Computed values

## TiBaSiO5 (C2/c)
r²SCAN results
abs(C_Q) for Ti: 66.1 MHz
Ti NQR frequency ν_NQR (highest line): 13.6 MHz
principal component of the electric field gradient at the silicon site: -0.70 ×10²¹ V/m²
η of the EFG at Si: 0.50